DFT results

## Pd13Fe3 [P4/mmm, no. 123]
DFT-r2SCAN results
total spin moment: 14.61 μB per formula unit

## Mg2SnSiP4 [I-4]
DFT-HSE06 results
total spin moment: 0.00 μB per formula unit

## Li6BN3 [Cm, no. 8]
DFT-r2SCAN results
total spin moment: 0.00 μB per formula unit

## CuF2 (copper(II) fluoride) [Cmce, no. 64]
r2SCAN+rVV10 results
remark: another spin order may be lower
total spin moment: 1.00 μB per formula unit

## FeTiAs [Pnma, no. 62]
DFT-r2SCAN results
total spin moment: 0.00 μB per formula unit

## LiReO4·H2O [P-1]
DFT-r2SCAN results
total spin moment: 0.00 μB per formula unit

## CoBaO2 [P3_121, no. 152]
DFT (LDA) results
remark: other calculations of this phase find no net moment
total spin moment: 2.99 μB per formula unit

## Al2Ba2GeSi [Pmm2, no. 25]
DFT-r2SCAN results
total spin moment: 0.00 μB per formula unit

## Sr2BaAs2 [Pnma, no. 62]
DFT-r2SCAN results
total spin moment: 0.00 μB per formula unit

## Pt2Ca2Si [C2/c, no. 15]
DFT-r2SCAN results
total spin moment: 0.00 μB per formula unit

## Bi3RhMg4Rb4 [C2/m, no. 12]
DFT-r2SCAN results
total spin moment: 0.00 μB per formula unit

## NiMgO2 [P4/mmm, no. 123]
DFT-r2SCAN results
total spin moment: 0.00 μB per formula unit